Calculated properties

1. wurtzite MgSe [P63mc]: SevenNet-0 (machine-learned potential) unit cell volume (4 atoms) 108.1 Å³
2. monoclinic Hg2RbBr5 [P21/m]: r2SCAN+rVV10 cell volume V (Z = 2) 533.0 Å³